DFT results

- trigonal PdZrF6 (space group P-31c, No. 163): r²SCAN magnetic moment 0.00 μB per atom
- monoclinic LiFeW2O8 (space group C2/c, No. 15): r2SCAN+U magnetic moment 0.00 μB per atom